Simulation summary

Q: What does r2SCAN meta-GGA give for CaCu<sub>2</sub>SiZn [#44]?
A: The unit cell volume (10 atoms) is 167.7 Å³.

Task: estimate the MACE-MPA-0 (machine-learned potential) result for O<sub>3</sub>Sc<sub>2</sub> [#43].
Answer: volume of the conventional unit cell (40 atoms) 453.4 Å³

Q: What does PET-OMat-S (machine-learned potential) give for HfO2 [Pca21]?
A: The conventional cell volume is 135.0 Å³, the number of formula units Z is 4 and the volume per atom is 11.25 Å³.

Task: estimate the MACE-MPA-0+D3(BJ) (machine-learned potential) result for CdMg<sub>2</sub>O<sub>6</sub>Zn<sub>3</sub> [#1].
Answer: cell volume V (Z = 1) 152.1 Å³ and volume per atom 12.68 Å³

Q: What does PET-MAD-S 1.6 (machine-learned potential) give for SrLaZn2Sb2 [P-3m1]?
A: The unit cell volume (Z = 1) is 164.2 Å³.

Task: estimate the MACE-MPA-0 (machine-learned potential) result for Co<sub>6</sub>NbTa [#225].
Answer: cell volume 389.7 Å³ and number of formula units Z 4

Q: What does r2SCAN meta-GGA give for Mg2Ta2W3N8 [Cmcm]?
A: The unit-cell volume (Z = 4) is 621.0 Å³.

Q: What does r2SCANh give for Sr4BaS5 [I4/mmm]?
A: The unit cell volume is 574.7 Å³ and the number of formula units Z is 2.

Q: What does PBE+U give for Fe<sub>7</sub>O<sub>12</sub>Sb [#8]?
A: The volume of the conventional unit cell is 437.2 Å³ and the number of formula units Z is 2.

Task: estimate the PET-MAD-S 1.6 (machine-learned potential) result for Cd<sub>2</sub>GeHfO<sub>6</sub> [#146].
Answer: conventional cell volume (hexagonal axes, Z = 3) 364.7 Å³

Q: What does Stillinger-Weber (force field) give for CdSe<sub>2</sub>Zn [#115]?
A: The cell volume V (4 atoms) is 100.4 Å³.

Q: What does DFT (PBEsol) give for O<sub>4</sub>SnZn<sub>3</sub> [#156]?
A: The cell volume V (Z = 2) is 209.9 Å³.

Q: What does DFT (PBEsol) give for In<sub>2</sub>ScTe<sub>4</sub> [#74]?
A: The unit cell volume is 916.5 Å³, the number of formula units Z is 4 and the volume per atom is 32.73 Å³.

Q: What does r2SCAN meta-GGA give for Ag<sub>2</sub>In<sub>3</sub>Ti<sub>3</sub> [#71]?
A: The volume of the conventional unit cell (16 atoms) is 298.1 Å³ and the volume per atom is 18.63 Å³.

Task: estimate the DFT (PBEsol) result for AlBaO<sub>4</sub>Sc [#74].
Answer: volume of the unit cell (Z = 4) 377.8 Å³

Q: What does r2SCAN meta-GGA give for H<sub>6</sub>IrP<sub>3</sub> [#162]?
A: The cell volume is 278.6 Å³ and the number of atoms in the cell is 20.

Q: What does DFT (PBE) give for Cu<sub>3</sub>P<sub>4</sub>U<sub>3</sub> [#220]?
A: The unit-cell volume is 699.2 Å³ and the number of atoms in the cell is 40.

Q: What does r2SCAN+rVV10 give for Cl<sub>5</sub>GeTaY<sub>3</sub> [#6]?
A: The volume of the unit cell (80 atoms) is 1954 Å³ and the volume per atom is 24.42 Å³.

Task: estimate the r2SCAN meta-GGA result for CuInSn [#129].
Answer: unit cell volume 128.5 Å³ and number of formula units Z 2

Q: What does r2SCAN meta-GGA give for BiSbSc<sub>2</sub> [#166]?
A: The unit-cell volume (hexagonal axes, Z = 3) is 315.4 Å³.

Task: estimate the PET-MAD-S 1.6 (machine-learned potential) result for CdN<sub>2</sub>Si [#122].
Answer: unit cell volume (16 atoms) 188.2 Å³

Q: What does PET-OMat-S (machine-learned potential) give for Cu<sub>2</sub>NbZr [#51]?
A: The unit cell volume (Z = 2) is 130.8 Å³.

Task: estimate the r2SCAN meta-GGA result for Br<sub>4</sub>Cs<sub>2</sub>I<sub>2</sub>Ta [#139].
Answer: conventional cell volume (Z = 2) 695.8 Å³

Q: What does HSE12s give for B<sub>2</sub>MgNi<sub>2</sub> [#139]?
A: The unit-cell volume is 96.79 Å³ and the number of atoms in the cell is 10.